Simulation summary

Formula  Space group  System  Theory  Remark  Result
InTiO  P4/nmm  -  DFT (r2SCAN)  -  formation enthalpy -1.54 eV atom⁻¹
KCoRuCl6  C2  -  r2SCAN+U+rVV10  -  net magnetic moment μ 0.00 μ_B/atom
orthorhombic SnCdCu₂Se₂S₂  Fmm2  -  DFT (r2SCAN)  -  elastic stiffness constant C44 31.1 GPa; elastic stiffness constant C55 31.6 GPa; elastic stiffness constant C66 13.5 GPa
orthorhombic CoIrRuNb  Pmmm  -  DFT (LDA)  -  volume per atom 13.3 Å³/atom
BaAg2  P6/mmm  -  DFT (r2SCAN)  -  formation enthalpy -0.29 eV atom⁻¹
monoclinic Ni₂Ru₂CoRh  Cm  -  DFT (r2SCAN)  -  net magnetic moment μ 0.79 μ_B/atom
rhombohedral ordered Si₀.₃Ge₀.₇  R3m  +1% biaxial strain parallel to (0001)  DFT-PBEsol  -  lowest optical phonon frequency at Γ (imaginary shown as negative) 47.74 1/cm
orthorhombic rubidium cobalt fluoride  Cmcm  -  r2SCAN+U  -  net magnetic moment μ 0.20 μ_B/atom
rhombohedral Ir₃ZnBa₄O₁₂  R-3m  -  hybrid DFT (HSE06)  -  size of the largest magnetic moment inside any iridium atomic sphere 0.92 Bohr magnetons; size of the largest magnetic moment inside any oxygen atomic sphere 0.19 Bohr magnetons
CdI2-type rhodium ditelluride  -  -  DFT (r2SCAN)  -  SC gap 0.63 meV; relative spread of the superconducting gap 37 %; superconducting London penetration depth 54 nm; ξ 120 nm; electronic specific heat coefficient γ including electron-phonon enhancement 7.5 mJ/(K² mol of formula units); spin-summed Fermi-level DOS 0.57 per eV per atom
monoclinic SnRh₂Sb  P2₁/m  121Sb Mössbauer effect  DFT (r2SCAN)  -  antimony isomer shift referenced to InSb 1.31 mm/s; e²qQ for Sb -5.39 mm/s; Vzz(Sb) 12.3 ×10²¹ V/m²; EFG asymmetry parameter η at the Sb site 0.85
orthorhombic Ir₂La₃Ge₇  Cmmm  -  DFT (r2SCAN)  -  density of states at the Fermi level with spin-orbit coupling 0.51 per eV per atom
(110) cubic GaCo₄CuS₈ surface  F-43m  top layer CuCo₂GaS₄, then 2 S  DFT (r2SCAN)  -  electron work function 5.21 eV
trigonal Mn₈VTa₃  P3m1  -  DFT (r2SCAN)  -  G-modulus 107 GPa; Young's modulus (Y) 249 GPa
Hg6SSe5  P3m1  -  Stillinger-Weber (force field)  -  lowest optical phonon frequency at Γ (imaginary shown as negative) 22.39 1/cm
monoclinic ZnOsTh₂  P2₁/m  -  DFT (r2SCAN)  -  Drude plasma energy ħΩ_p 3.75 eV; rms electron group velocity at EF 4.51 ×10⁵ m/s; ρλ 17.0 ×10⁻¹⁶ Ω m²; lowest plasma frequency ωp 3.51 eV; largest principal value of ωp 4.04 eV; ρλ product along the best axis 14.9 ×10⁻¹⁶ Ω m²
WRu6Al5  Cmmm  -  DFT (r2SCAN)  -  NN Ru–Al separation 2.58 angstrom; NN W–Ru separation 2.60 angstrom
orthorhombic CoVB  Cmcm  -  DFT (r2SCAN)  -  unscreened free-electron (Drude) plasma energy 4.33 eV; minimum unscreened ħω_p over polarizations 3.63 eV; position of the lowest plasmon resonance 22.84 eV; total solar absorptance of an opaque surface 42 %; luminous transmittance T_lum for a 10 nm thin film 19 %; energy width ΔE of the hyperbolic window 0.00 eV
monoclinic U₂Rb₃Ge₂O₁₁  P2₁/c  -  r2SCAN+U  -  energy separation to the next valence band of the same spin 0.00 eV; E_VBM − E_VBM(opposite spin) 1.17 eV
monoclinic U₃Rb₂S₆  C2/m  -  r2SCAN+rVV10  -  energy above hull (E_hull) 9 meV atom⁻¹; atomisation energy per atom 5.26 eV atom⁻¹; volumetric mass density 5.31 g/cm3; formation enthalpy with spin-orbit coupling -1.777 eV atom⁻¹
tetragonal AlGa₄Fe  I4/mcm  -  DFT (r2SCAN)  -  ρλ product along the least favorable axis 22.3 ×10⁻¹⁶ Ω m²; spin polarization of the current 9 %
(100) tetragonal WTa surface  P4/nmm  top layer half a layer of WTa, then WTa  DFT (r2SCAN)  -  out-of-plane displacement of outer tantalum atoms (positive away from the slab centre) -0.06 angstrom; out-of-plane displacement of outer tungsten atoms (positive away from the slab centre) -0.16 angstrom
orthorhombic Sc₂Se₂Te  Immm  -  DFT-PBEsol  -  lowest optical phonon frequency at Γ (imaginary shown as negative) 48.39 1/cm
cubic VMnCs₂Br₆  Fm-3m  -  r2SCAN+U+rVV10  -  fully spin-polarised energy range at the top of the valence band 1.09 eV; opposite-spin conduction band edge above the CBM 0.85 eV
hexagonal CrBeY₃S₇  P6₃  -  DFT (r2SCAN)  -  average spin moment ms per Cr site including the moments it induces 2.86 Bohr magnetons
orthorhombic CdV₂O₁₀P₂  Fdd2  -  r2SCAN with spin–orbit coupling  -  spin magnetization μ₀M 0.14 T
(22-1) monoclinic Mg₃TeSe₂ surface  Cc  -  r2SCAN+rVV10  -  E_surf 0.69 J/m²
orthorhombic InCu₅Ca₁₂  Immm  -  DFT (r2SCAN)  -  mean atoms-in-molecules (AIM) charge on Ca 1.16 e; mean atoms-in-molecules (AIM) charge on Cu -1.86 e; mean atoms-in-molecules (AIM) charge on In -2.94 e
Ca2PtRhO6  C2/m  at 600 K  DFT (r2SCAN)  -  lattice component of thermal conductivity (κl) 9.3 W/(m·K); lattice thermal conductivity without isotope scattering 9.4 W/(m·K); lattice thermal conductivity at a grain size of 100 nm 7.1 W/(m·K); lattice thermal diffusivity (D_lat) 2.7 mm²/s; volumetric heat capacity at constant volume 3.42 MJ/(m³ K); heat-capacity-weighted anharmonic phonon linewidth as a percentage of frequency 1.9
tetragonal PtLaSr₂  P4/nmm  -  DFT (r2SCAN)  -  Vzz(La) 4.87 ×10²¹ V/m²; EFG asymmetry parameter η at the La site 0.00; La NQCC (absolute value) 24.3 MHz; highest NQR transition frequency for La 5.20 MHz
tetragonal Ag₂Y₃La  P4/mmm  -  DFT (r2SCAN)  metallic, and in good metals electrons carry most of the heat  B/G 2.02; speed of longitudinal sound waves 3.57 km/s; transverse elastic wave velocity vt 1.95 km/s; Debye velocity 2.17 km/s; T_Debye 214 K; minimum lattice contribution to the thermal conductivity 0.45 W/(m·K)
monoclinic Mg₃CaH₄N₄  P2  -  r2SCANh  -  calculated energy band gap 3.41 eV